Calculated properties

## MnNi2Ge3 (space group #65)
r2SCAN results
mean Mn spin magnetic moment including the spin polarization it induces: 2.61 μ_B

## ordered ScGa2.5Al0.5 (space group #55), neutral vacancy on the Sc sublattice, 32-atom supercell
LDA results
N(E) within ~0.4 eV of E_F: 0.379 states/eV per atom

## Ag5PO4 (space group P-1)
r²SCAN+rVV10 results
mass density: 7.45 g/cc
decomposition energy ΔE_d (compound minus competing phases): 16 meV atom⁻¹
atomization energy per atom: 4.06 eV per atom
electronic density of states at the Fermi level N(E_F): 0.07 per eV per atom

## Ge3Si2 (space group R-3m), +4.5% biaxial strain in the (0001) plane
LDA results
strain-induced change in total energy: 48.02 meV atom⁻¹
mean in-plane stress (negative in compression): 7.481 GPa

## Sc6MgIn5 (space group #71)
r2SCAN results
shear modulus μ: 29.3 GPa
Young's modulus E: 77.2 GPa
Poisson's ratio (μ): 0.32
mass density: 5.39 g/cc
hydrostatic bulk modulus: 69.9 GPa
elastic anisotropy (universal index): 9.6

## hexagonal Be3N2
BLYP results
remark: doubtful: it includes the strain energy of another functional's geometry
formation energy from the elements: -1.2 eV per atom
experimental value: formation enthalpy -571.1 kJ/mol, or -1.184 eV/atom (hexagonal, 298.15 K)

## BaSe2 (space group #12)
r²SCAN+rVV10 results
5p-projected electron count per Ba site in the occupied bands: 6.0
normalized first moment of the occupied Ba 5p projected density of states about the VBM: -12.87 eV
4p-projected electron count per Se site in the occupied bands: 4.8
normalized first moment of the occupied Se 4p projected density of states about the VBM: -2.35 eV

## CrTiO3 (space group #1)
r²SCAN+U results
average phonon frequency of the Cr atoms: 310 1/cm
average phonon frequency of the Ti atoms: 289 1/cm
average phonon frequency of the O atoms: 460 1/cm